DFT results

r2SCAN+rVV10 predicts that triclinic C₁₄H₁₂O₃ (space group P1̄, no. 2) has a conduction-band effective mass of 3.40 m_0.
PBEsol+D3(BJ) predicts that monoclinic GaInCs₂Se₄ (space group C2, no. 5) has a conduction-band effective mass of 0.26 m_0.